We ran r2SCAN+U on triclinic copper manganese oxide CuMnO$_{3}$ (P$\bar{1}$, triclinic) and found that its phonon entropy S$_{ph}$(50 K) is 3.0 J/(mol K), its phonon entropy S$_{ph}$(100 K) is 15.5 J/(mol K), its phonon entropy S$_{ph}$(200 K) is 49.0 J/(mol K), its phonon entropy S$_{ph}$(298 K) is 81.5 J/(mol K), its phonon entropy S$_{ph}$(600 K) is 155.0 J/(mol K) and its phonon entropy S$_{ph}$(1000 K) is 215.0 J/(mol K).

When InAl3Sb4 (P-43m) is calculated with r2SCAN+rVV10, the phonon entropy S$_{ph}$(50 K) is 43.2 J/(mol K), the phonon entropy S$_{ph}$(100 K) is 107.2 J/(mol K), the phonon entropy S$_{ph}$(200 K) is 208.8 J/(mol K), the phonon entropy S$_{ph}$(298 K) is 280.0 J/(mol K), the phonon entropy S$_{ph}$(600 K) is 413.6 J/(mol K) and the phonon entropy S$_{ph}$(1000 K) is 514.4 J/(mol K).

When orthorhombic Sm$_{2}$SiO$_{4}$Se (Pbcm, orthorhombic) is calculated with r²SCAN, the phonon entropy S$_{ph}$(50 K) is 16.8 J/(mol K), the phonon entropy S$_{ph}$(100 K) is 53.6 J/(mol K), the phonon entropy S$_{ph}$(200 K) is 123.2 J/(mol K), the phonon entropy S$_{ph}$(298 K) is 178.4 J/(mol K), the phonon entropy S$_{ph}$(600 K) is 296.0 J/(mol K) and the phonon entropy S$_{ph}$(1000 K) is 392.8 J/(mol K).

When tetragonal copper indium selenide CuIn$_{5}$Se$_{8}$ (P$\bar{4}$2m, tetragonal) is calculated with r2SCAN+rVV10, the phonon entropy S$_{ph}$(50 K) is 99 J/(mol K), the phonon entropy S$_{ph}$(100 K) is 237 J/(mol K), the phonon entropy S$_{ph}$(200 K) is 437 J/(mol K), the phonon entropy S$_{ph}$(298 K) is 568 J/(mol K), the phonon entropy S$_{ph}$(600 K) is 806 J/(mol K) and the phonon entropy S$_{ph}$(1000 K) is 984 J/(mol K).

We ran r2SCAN+U on rhombohedral strontium nickel iridium oxide Sr$_{3}$NiIrO$_{6}$ (R$\bar{3}$c, rhombohedral) and found that its phonon entropy S$_{ph}$(50 K) is 19 J/(mol K), its phonon entropy S$_{ph}$(100 K) is 74 J/(mol K), its phonon entropy S$_{ph}$(200 K) is 183 J/(mol K), its phonon entropy S$_{ph}$(298 K) is 268 J/(mol K), its phonon entropy S$_{ph}$(600 K) is 441 J/(mol K) and its phonon entropy S$_{ph}$(1000 K) is 578 J/(mol K).

When Ga2Se2S (Imm2) is calculated with r2SCAN+rVV10, the phonon entropy S$_{ph}$(50 K) is 21.5 J/(mol K), the phonon entropy S$_{ph}$(100 K) is 60.5 J/(mol K), the phonon entropy S$_{ph}$(200 K) is 123.5 J/(mol K), the phonon entropy S$_{ph}$(298 K) is 168.0 J/(mol K), the phonon entropy S$_{ph}$(600 K) is 251.5 J/(mol K) and the phonon entropy S$_{ph}$(1000 K) is 314.0 J/(mol K).

We ran r²SCAN on tetragonal Cu$_{2}$AlBSe$_{4}$ (I$\bar{4}$, tetragonal) and found that its phonon entropy S$_{ph}$(50 K) is 26.4 J/(mol K), its phonon entropy S$_{ph}$(100 K) is 81.6 J/(mol K), its phonon entropy S$_{ph}$(200 K) is 174.4 J/(mol K), its phonon entropy S$_{ph}$(298 K) is 241.6 J/(mol K), its phonon entropy S$_{ph}$(600 K) is 372.0 J/(mol K) and its phonon entropy S$_{ph}$(1000 K) is 472.0 J/(mol K).

We ran r²SCAN on monoclinic silver tin fluoride Ag$_{2}$SnF$_{7}$ (C2/c, monoclinic) and found that its phonon entropy S$_{ph}$(50 K) is 36 J/(mol K), its phonon entropy S$_{ph}$(100 K) is 97 J/(mol K), its phonon entropy S$_{ph}$(200 K) is 205 J/(mol K), its phonon entropy S$_{ph}$(298 K) is 287 J/(mol K), its phonon entropy S$_{ph}$(600 K) is 448 J/(mol K) and its phonon entropy S$_{ph}$(1000 K) is 572 J/(mol K).

When orthorhombic barium germanide Ba$_{2}$Ge (Pnma, orthorhombic) is calculated with r²SCAN, the phonon entropy S$_{ph}$(50 K) is 36.0 J/(mol K), the phonon entropy S$_{ph}$(100 K) is 76.5 J/(mol K), the phonon entropy S$_{ph}$(200 K) is 125.1 J/(mol K), the phonon entropy S$_{ph}$(298 K) is 154.2 J/(mol K), the phonon entropy S$_{ph}$(600 K) is 206.4 J/(mol K) and the phonon entropy S$_{ph}$(1000 K) is 244.5 J/(mol K).

We ran r²SCAN on hexagonal cobalt niobium sulfide CoNb$_{3}$S$_{6}$ (P6$_{3}$22, hexagonal) and found that its phonon entropy S$_{ph}$(50 K) is 12 J/(mol K), its phonon entropy S$_{ph}$(100 K) is 54 J/(mol K), its phonon entropy S$_{ph}$(200 K) is 154 J/(mol K), its phonon entropy S$_{ph}$(298 K) is 235 J/(mol K), its phonon entropy S$_{ph}$(600 K) is 396 J/(mol K) and its phonon entropy S$_{ph}$(1000 K) is 521 J/(mol K).

When CdBeSe2 (Pmc21) is calculated with r²SCAN, the phonon entropy S$_{ph}$(50 K) is 18.0 J/(mol K), the phonon entropy S$_{ph}$(100 K) is 48.0 J/(mol K), the phonon entropy S$_{ph}$(200 K) is 96.0 J/(mol K), the phonon entropy S$_{ph}$(298 K) is 129.6 J/(mol K), the phonon entropy S$_{ph}$(600 K) is 195.2 J/(mol K) and the phonon entropy S$_{ph}$(1000 K) is 245.2 J/(mol K).

In experiments on KAlSiO4 (kaliophilite), the standard entropy is 31.85 cal/(mol K) (298 K). We ran r²SCAN on trigonal KAlSiO$_{4}$ (P31c, trigonal) and found that its phonon entropy S$_{ph}$(50 K) is 12.6 J/(mol K), its phonon entropy S$_{ph}$(100 K) is 39.9 J/(mol K), its phonon entropy S$_{ph}$(200 K) is 90.3 J/(mol K), its phonon entropy S$_{ph}$(298 K) is 133.0 J/(mol K), its phonon entropy S$_{ph}$(600 K) is 228.2 J/(mol K) and its phonon entropy S$_{ph}$(1000 K) is 310.1 J/(mol K).

We ran r2SCAN+rVV10 on monoclinic platinum chromium selenide Pt$_{2}$CrSe$_{6}$ (C2/m, monoclinic) and found that its phonon entropy S$_{ph}$(50 K) is 35.1 J/(mol K), its phonon entropy S$_{ph}$(100 K) is 107.1 J/(mol K), its phonon entropy S$_{ph}$(200 K) is 228.6 J/(mol K), its phonon entropy S$_{ph}$(298 K) is 311.4 J/(mol K), its phonon entropy S$_{ph}$(600 K) is 463.5 J/(mol K) and its phonon entropy S$_{ph}$(1000 K) is 576.9 J/(mol K).

We ran r²SCAN on hexagonal gallium iodate (Ga(IO$_{3}$)$_{3}$) (P6$_{3}$, hexagonal) and found that its phonon entropy S$_{ph}$(50 K) is 30 J/(mol K), its phonon entropy S$_{ph}$(100 K) is 90 J/(mol K), its phonon entropy S$_{ph}$(200 K) is 202 J/(mol K), its phonon entropy S$_{ph}$(298 K) is 291 J/(mol K), its phonon entropy S$_{ph}$(600 K) is 485 J/(mol K) and its phonon entropy S$_{ph}$(1000 K) is 641 J/(mol K).

When rhombohedral Ag$_{3}$VSeS$_{3}$ (R3m, rhombohedral) is calculated with r2SCAN+rVV10, the phonon entropy S$_{ph}$(50 K) is 60.0 J/(mol K), the phonon entropy S$_{ph}$(100 K) is 124.0 J/(mol K), the phonon entropy S$_{ph}$(200 K) is 223.2 J/(mol K), the phonon entropy S$_{ph}$(298 K) is 292.8 J/(mol K), the phonon entropy S$_{ph}$(600 K) is 425.6 J/(mol K) and the phonon entropy S$_{ph}$(1000 K) is 526.4 J/(mol K).

When Ca2PN3 (Cmce) is calculated with r²SCAN, the phonon entropy S$_{ph}$(50 K) is 3.0 J/(mol K), the phonon entropy S$_{ph}$(100 K) is 18.0 J/(mol K), the phonon entropy S$_{ph}$(200 K) is 59.4 J/(mol K), the phonon entropy S$_{ph}$(298 K) is 96.0 J/(mol K), the phonon entropy S$_{ph}$(600 K) is 180.0 J/(mol K) and the phonon entropy S$_{ph}$(1000 K) is 251.4 J/(mol K).

When tetragonal GaCrTeO$_{6}$ (P4$_{2}$nm, tetragonal) is calculated with r2SCAN+U, the phonon entropy S$_{ph}$(50 K) is 3.6 J/(mol K), the phonon entropy S$_{ph}$(100 K) is 22.5 J/(mol K), the phonon entropy S$_{ph}$(200 K) is 79.2 J/(mol K), the phonon entropy S$_{ph}$(298 K) is 134.1 J/(mol K), the phonon entropy S$_{ph}$(600 K) is 262.8 J/(mol K) and the phonon entropy S$_{ph}$(1000 K) is 370.8 J/(mol K).

When monoclinic BaLa(BO$_{3}$)$_{2}$ (C2/c, monoclinic) is calculated with r²SCAN, the phonon entropy S$_{ph}$(50 K) is 29 J/(mol K), the phonon entropy S$_{ph}$(100 K) is 81 J/(mol K), the phonon entropy S$_{ph}$(200 K) is 169 J/(mol K), the phonon entropy S$_{ph}$(298 K) is 234 J/(mol K), the phonon entropy S$_{ph}$(600 K) is 374 J/(mol K) and the phonon entropy S$_{ph}$(1000 K) is 491 J/(mol K).

When monoclinic bismuth diselenide (BiSe$_{2}$) (C2/m, monoclinic) is calculated with r2SCAN+rVV10, the phonon entropy S$_{ph}$(50 K) is 26.4 J/(mol K), the phonon entropy S$_{ph}$(100 K) is 60.6 J/(mol K), the phonon entropy S$_{ph}$(200 K) is 106.2 J/(mol K), the phonon entropy S$_{ph}$(298 K) is 134.7 J/(mol K), the phonon entropy S$_{ph}$(600 K) is 186.3 J/(mol K) and the phonon entropy S$_{ph}$(1000 K) is 224.1 J/(mol K).

We ran r²SCAN on triclinic MnAl$_{2}$Se$_{3}$S (P1, triclinic) and found that its phonon entropy S$_{ph}$(50 K) is 25.9 J/(mol K), its phonon entropy S$_{ph}$(100 K) is 74.2 J/(mol K), its phonon entropy S$_{ph}$(200 K) is 156.8 J/(mol K), its phonon entropy S$_{ph}$(298 K) is 216.3 J/(mol K), its phonon entropy S$_{ph}$(600 K) is 331.1 J/(mol K) and its phonon entropy S$_{ph}$(1000 K) is 418.6 J/(mol K).

When rhombohedral InGeTe$_{3}$ (R$\bar{3}$, rhombohedral) is calculated with r2SCAN+rVV10, the phonon entropy S$_{ph}$(50 K) is 42.5 J/(mol K), the phonon entropy S$_{ph}$(100 K) is 99.0 J/(mol K), the phonon entropy S$_{ph}$(200 K) is 174.0 J/(mol K), the phonon entropy S$_{ph}$(298 K) is 221.0 J/(mol K), the phonon entropy S$_{ph}$(600 K) is 307.0 J/(mol K) and the phonon entropy S$_{ph}$(1000 K) is 370.0 J/(mol K).

When RbNH₂SO₃ (Pbca, No. 61) is calculated with r²SCAN, the phonon entropy S$_{ph}$(50 K) is 24.0 J/(mol K), the phonon entropy S$_{ph}$(100 K) is 60.8 J/(mol K), the phonon entropy S$_{ph}$(200 K) is 114.4 J/(mol K), the phonon entropy S$_{ph}$(298 K) is 155.2 J/(mol K), the phonon entropy S$_{ph}$(600 K) is 248.0 J/(mol K) and the phonon entropy S$_{ph}$(1000 K) is 330.4 J/(mol K).

Experiment gives BiNbO4 (phase not stated) a standard entropy of 147.9 J/(mol K) (298.15 K, low-temperature heat capacity). When triclinic bismuth niobate (BiNbO4) is calculated with r²SCAN, the phonon entropy S$_{ph}$(50 K) is 14.4 J/(mol K), the phonon entropy S$_{ph}$(100 K) is 42.0 J/(mol K), the phonon entropy S$_{ph}$(200 K) is 94.8 J/(mol K), the phonon entropy S$_{ph}$(298 K) is 138.6 J/(mol K), the phonon entropy S$_{ph}$(600 K) is 229.8 J/(mol K) and the phonon entropy S$_{ph}$(1000 K) is 303.0 J/(mol K).

When B1 yttrium arsenide (YAs) is calculated with r²SCAN, the phonon entropy S$_{ph}$(50 K) is 5.6 J/(mol K), the phonon entropy S$_{ph}$(100 K) is 22.4 J/(mol K), the phonon entropy S$_{ph}$(200 K) is 50.2 J/(mol K), the phonon entropy S$_{ph}$(298 K) is 68.8 J/(mol K), the phonon entropy S$_{ph}$(600 K) is 102.8 J/(mol K) and the phonon entropy S$_{ph}$(1000 K) is 128.0 J/(mol K).